DFT results

When tetragonal Mn$_{3}$FeNi$_{12}$ [P4/mmm] is calculated with DFT-r2SCAN, the energy above hull (E$_{hull}$) is 0.0 meV/atom, the atomization energy per atom is 4.58 eV per atom, the density of states at the Fermi level is 0.40 per eV per atom, the γ$_{band}$ is 15.0 mJ/(mol K²) and the D$_{calc}$ is 8.66 g/cm^3.